* Ga4C [P-43m]: rev-vdW-DF2 cell volume (Z = 1) 81.72 Å³, volume per atom 16.34 Å³
* ordered Al0.75In0.25N [Pmmm, No. 47]: r2SCAN cell volume 75.64 Å³, number of atoms in the cell 8